Simulation summary

FrIF6 [R-3] / r2SCAN shifted to the HSE06 gap + spin-orbit coupling / threshold energy for direct absorption of 1 per micrometer: 4.82 eV / calculated absorption onset energy minus bandgap: 0.00 eV / threshold energy for direct absorption of 10 per micrometer: 4.82 eV / α_dir(589 nm): 0.00 per μm / ideal solar conversion efficiency of a 0.5 micron thick PV cell without phonon-assisted absorption: 0.0 %
CuCe₂CsS₄ [No. 63] / r2SCAN+rVV10 / calculated electronic band gap: 0.25 eV
V₂La₅KO₁₃ [No. 12] / r2SCAN shifted to the HSE06 gap / static refractive index n(0): 1.97 / high-frequency relative permittivity: 3.89 / 589 nm refractive index: 2.01 / Δn(λ → ∞): 0.027 / optical birefringence at 589 nm: 0.029 / Abbe's number: 33
Al₁₂Ag₇Ca₂ [No. 174] / DFT (r2SCAN) / CIELAB lightness: 86 / CIELAB a* (+ red, − green): -1 / color parameter b*: -2 / CIELAB chroma: 2